First-principles data

DFT-PBEsol run on TaNbAsP (Cm) finished: unit cell volume = 260.8 Å³, number of atoms in the cell = 16
Stillinger-Weber (force field) run on Cd4SSe2Te (I-4) finished: unit cell volume = 454.5 Å³, number of atoms in the cell = 16
MACE-MPA-0 (machine-learned potential) run on PtZnAl (F-43m) finished: unit cell volume (12 atoms) = 210.4 Å³
DFT-PBEsol run on Ti3RuCN3 (P4mm) finished: unit cell volume (Z = 1) = 76.24 Å³
PBE+D3(BJ) run on Se (C2/m) finished: unit cell volume = 132.4 Å³, number of atoms in the cell = 6
r2SCAN+D3(BJ)-ATM run on Ag3Sn (I4/mmm) finished: unit cell volume (8 atoms) = 148.6 Å³
DFT-PBEsol run on Ca2CuO2Cl2 (I4/mmm) finished: unit cell volume (14 atoms) = 218.4 Å³
r2SCAN+rVV10 run on Hf6NiSb2 (P-62m) finished: unit cell volume = 182.4 Å³, number of formula units Z = 1
r2SCAN+rVV10 run on Nb2Sn5 (P4/mbm) finished: unit cell volume (Z = 2) = 312.2 Å³
MACE-MPA-0 (machine-learned potential) run on Ga5AlAs6 (C222) finished: unit cell volume (24 atoms) = 566.3 Å³
DFT-r2SCAN run on Ti3Te (Pm-3n) finished: unit cell volume (Z = 2) = 139.0 Å³
PET-OMat-S (machine-learned potential) run on Hg2Ge2P3As (C2) finished: unit cell volume (16 atoms) = 384.2 Å³
DFT-HSE06 run on La4Ru4AlGa (C2) finished: unit cell volume = 439.8 Å³, number of formula units Z = 2
r2SCAN+rVV10 run on Li2Ba2CeSe5 (C2/m) finished: unit cell volume = 544.0 Å³, number of formula units Z = 2
DFT-r2SCAN run on Y3Pt2Si2 (Cmcm) finished: unit cell volume (Z = 4) = 572.9 Å³
r2SCAN+rVV10 run on GaAl2MoTe6 (P-42m) finished: unit cell volume (Z = 8) = 2312 Å³
PET-OMat-S+D3(BJ) (machine-learned potential) run on HfPb2GeO8 (Imm2) finished: unit cell volume (Z = 2) = 303.8 Å³
DFT-PBEsol run on Rh4As4SeS3 (Cm) finished: unit cell volume (24 atoms) = 403.3 Å³
rVV10 run on Sn3PtSe8 (P-3m1) finished: unit cell volume (Z = 1) = 306.4 Å³
DFT-r2SCAN run on BaSnS3 (Pnma) finished: unit cell volume (Z = 4) = 497.8 Å³
MACE-MPA-0 (machine-learned potential) run on RbHgAuS2 (Cmme) finished: unit cell volume (20 atoms) = 606.1 Å³
DFT-PBEsol run on anti-Ruddlesden-Popper Ca4Sb2O (I4/mmm) finished: unit cell volume (14 atoms) = 348.8 Å³, volume per atom = 24.91 Å³
PET-OMat-S (machine-learned potential) run on Hf3Ti2WN6 (Pm) finished: unit cell volume (Z = 1) = 129.3 Å³
rev-vdW-DF2 run on Mo2SSe3 (P21/m) finished: unit cell volume = 238.7 Å³, number of formula units Z = 2
MACE-MPA-0 (machine-learned potential) run on W3Mo2Ru5 (P4/mmm) finished: unit cell volume = 150.1 Å³, number of formula units Z = 1
DFT-r2SCAN run on TiRu3Al2 (P-3m1) finished: unit cell volume = 81.87 Å³, number of atoms in the cell = 6
optPBE-vdW run on ScPdCu2Ni2 (Imm2) finished: unit cell volume (Z = 2) = 162.3 Å³
DFT-r2SCAN run on Sr2Ni3PdAs4 (P-4m2) finished: unit cell volume = 178.2 Å³, number of atoms in the cell = 10
DFT-PBEsol run on Zn3WN4 (Pmc21) finished: unit cell volume = 199.2 Å³, number of formula units Z = 2
DFT-r2SCAN run on Sc3Hf4TiN8 (R-3m) finished: unit cell volume (hexagonal axes) = 540.0 Å³, number of formula units Z = 3
r2SCAN+rVV10 run on CuTaTe2 (P21/m) finished: unit cell volume (Z = 2) = 179.4 Å³, volume per atom = 22.42 Å³
DFT-r2SCAN run on AgSn (R-3m) finished: unit cell volume (hexagonal axes) = 130.9 Å³, number of formula units Z = 3